ZnRbBrCl₂ (Pnma), gap: G0W0 by the Bethe-Salpeter equation (on r²SCAN's bands, from G0W0's gap) -> computed photon energy of the first bright exciton (counted from G0W0's gap) 5.15 eV